C10H6Cl6N2Zn [P-4b2] | r2SCAN+rVV10 | quadrupole coupling size (N) 3.38 MHz | highest NQR line (N) 2.70 MHz
CoSi in contact with Si(111), with interfacial Pd | DFT (r2SCAN) | interface energy 1.21 J/m²